Within r²SCAN+rVV10, cubic Li₂S (110) grown on tetragonal CsAgO (110) is found to have a work of separation of 0.46 J/m², a shortest distance across of 1.92 Å and an interface dipole of 3.14 eV.